Simulation summary

| formula | symmetry | theory | result |
|---|---|---|---|
| zincblende aluminum nitride | - | HSE06 hybrid DFT | volume of the unit cell 83.18 Å³; number of formula units Z 4 |
| MnSe (manganese selenide) | R-3m | DFT (PBE) | unit cell volume (hexagonal axes) 118.0 Å³; number of atoms in the cell 6 |
| KHIBr | P6₃mc | r2SCAN meta-GGA | conventional cell volume 329.6 Å³; number of formula units Z 2 |
| RbAcMg₂S₄ | R-3m | r2SCAN+rVV10 | volume of the unit cell (hexagonal axes, 24 atoms) 666.0 Å³ |
| LuNiGe₂ | Cmcm | r2SCAN meta-GGA | unit cell volume (16 atoms) 270.6 Å³; volume per atom 16.91 Å³ |
| MnCo₂PtNi₄ | P4/mmm | DFT (PBEsol) | unit cell volume (8 atoms) 89.83 Å³ |
| KLiTa4Te3 | Cmcm | r2SCAN meta-GGA | conventional cell volume 1781 Å³; number of formula units Z 8 |
| LaYbH₂O₄ | Pm | MACE-MPA-0+D3(BJ) (machine-learned potential) | conventional cell volume 95.69 Å³; number of formula units Z 1 |
| Zr₂Co₃Ni | R-3m | DFT (PBEsol) | cell volume V (hexagonal axes, 18 atoms) 237.3 Å³ |
| K₅Li₃O₄ | P-43m | r2SCAN meta-GGA | volume of the conventional unit cell 210.9 Å³; number of formula units Z 1 |
| Y₃TaPd₁₂ | P4/mmm | r2SCAN meta-GGA | cell volume 266.1 Å³; number of atoms in the cell 16 |
| PtIn2 | Fm-3m | LDA+SOC | unit cell volume 251.0 Å³; number of formula units Z 4 |
| LaScAl₂O₆ | P4/mmm | SevenNet-0 (machine-learned potential) | unit cell volume 104.0 Å³; number of formula units Z 1 |
| HfZr₃Si₄ | Pm | DFT (PBEsol) | cell volume 137.2 Å³; number of formula units Z 1; volume per atom 17.15 Å³ |
| RbKGe₂O₃ | R-3m | r2SCAN meta-GGA | volume of the unit cell (hexagonal axes) 416.6 Å³; number of atoms in the cell 21 |
| AgVWO6 | P-1 | r2SCAN meta-GGA | volume of the conventional unit cell (18 atoms) 233.1 Å³ |
| MnFe₂ | Cmcm | HSE06 hybrid DFT | unit cell volume 116.9 Å³; number of atoms in the cell 12 |
| Fe2GeSe4 | Pma2 | r2SCAN+rVV10 | volume of the conventional unit cell 319.8 Å³; number of atoms in the cell 14 |
| YAlO3 | C2/m | DFT (PBE) | unit cell volume 226.2 Å³; number of atoms in the cell 20 |
| ordered Cd₀.₅Zn₀.₅Se | P-4m2 | HSEsol | cell volume V 100.0 Å³; number of atoms in the cell 4 |
| CuIn | P4/mmm | PW91 | unit-cell volume (Z = 1) 35.96 Å³; volume per atom 17.98 Å³ |
| AuSn | P21/m | rev-vdW-DF2 | conventional cell volume (4 atoms) 89.13 Å³ |
| HfNi₆Ge | P-6m2 | HSE06 hybrid DFT | unit-cell volume (8 atoms) 94.74 Å³ |
| Si₂CN₄ | Aea2 | SevenNet-0+D3(BJ) (machine-learned potential) | conventional cell volume (Z = 4) 372.4 Å³; volume per atom 13.30 Å³ |
| NaPtIO₆ | P-31c | r2SCAN meta-GGA | cell volume V 235.4 Å³; number of atoms in the cell 18; volume per atom 13.08 Å³ |
| Cd4AsSe2I | I-42m | DFT (PBEsol) | unit-cell volume 484.2 Å³; number of atoms in the cell 16 |
| K₂TiO₃ (potassium metatitanate) | Cmcm | HSE06 hybrid DFT | unit cell volume 383.5 Å³; number of atoms in the cell 24 |
| Ti₅In₁₁ | P4mm | PET-OMAD-S (machine-learned potential) | unit cell volume 319.4 Å³; number of atoms in the cell 16 |
| CuAuCdSiTe4 | I-4 | DFT-LDA | volume of the unit cell (Z = 2) 442.3 Å³ |
| Ca₄Bi₂Se | Pbam | r2SCAN+rVV10 | unit cell volume 459.1 Å³; number of formula units Z 2 |
| NaAgVF₆ | P1 | PBE+U | unit cell volume (Z = 3) 416.1 Å³ |
| TlAgBaI₄ | P2₁/m | r2SCAN+rVV10 | unit cell volume 556.8 Å³; number of atoms in the cell 14 |